## Y-Pt-Sn compound YPtSn (Pnma)
DFT (r2SCAN) results
plasma energy ħω_p: 3.85 eV
√⟨v_F²⟩: 5.38 ×10⁵ m/s
product of resistivity and mean free path: 19.1 ×10⁻¹⁶ Ω m²
minimum plasma frequency: 3.20 eV
largest principal plasma frequency: 4.72 eV
ρ$_{0λ}$ along the best axis: 12.3 ×10⁻¹⁶ Ω m²